First-principles data

Q: What does DFT (PBEsol) give for rhombohedral In₄NSb₃ in R3m, no. 160?
A: The unit cell volume (hexagonal axes, 24 atoms) is 707.5 Å³ and the volume per atom is 29.48 Å³.